Ce2TaS6 (P21/c); r2SCAN; conventional cell volume (18 atoms) 403.7 Å³
Be1 Mg2 S3 (Cc); HSE06; unit cell volume 468.6 Å³; number of atoms in the cell 24
Ac1 O8 Pu2 U1 (Pmmm); r2SCAN; unit cell volume (Z = 1) 167.4 Å³; volume per atom 13.95 Å³
Co1 Nb2 Ni1 (Pmmm); PET-OMat-S (machine-learned potential); conventional cell volume 57.15 Å³; number of atoms in the cell 4
Mo1 Pd4 (I4/m); PBEsol; cell volume 145.1 Å³; number of formula units Z 2
Al3 Au1 Sc2 (P3m1); r2SCAN; volume of the conventional unit cell (Z = 1) 111.9 Å³
Cs1 Mo1 P2 Te7 (C2); r2SCAN; volume of the unit cell (22 atoms) 853.2 Å³
Li2 Mo1 O6 U1 (P1); r²SCAN+U; volume of the unit cell 113.9 Å³; number of formula units Z 1; volume per atom 11.39 Å³
O4 Se1 Sn1 (Pnma); MACE-MPA-0 (machine-learned potential); unit cell volume 408.9 Å³; number of formula units Z 4
zinc-blende AlSb; PET-OMAD-S+D3(BJ) (machine-learned potential); cell volume V (8 atoms) 225.5 Å³
As1 Ga2 P1 (Cm); PBEsol; unit cell volume 341.2 Å³; number of formula units Z 4
Bi2 Cs2 Li1 Y1 (Pmc2₁); r²SCAN+rVV10; volume of the conventional unit cell (12 atoms) 513.7 Å³
Ta13Sn2C12 (P-3m1); r2SCAN; cell volume V (27 atoms) 342.6 Å³; volume per atom 12.69 Å³
F3 Mn2 O1 (C2/m); r²SCAN+rVV10; cell volume V (Z = 4) 283.2 Å³
Co1 Rh1 (Imma); MACE-MPA-0 (machine-learned potential); conventional cell volume (Z = 8) 206.9 Å³
Li3 Pd2 Sb1 (I4₁/amd); r2SCAN; volume of the conventional unit cell 367.7 Å³; number of atoms in the cell 24